| compound | space group | method | remark | result |
|---|---|---|---|---|
| TaOs2Zn | Fm-3m | r²SCAN | - | total spin moment 0.00 μB/formula unit |
| InTe₂ | No. 164 | rev-vdW-DF2 | - | total magnetic moment 0.00 μB per formula unit |
| Tl2InTiCl6 | R-3 | GGA-PBEsol | another spin order may be lower | net magnetic moment 1.0 μB/formula unit |
| LuMn₄Si₂ | No. 136 | r²SCAN | - | net moment 0.00 μB/formula unit |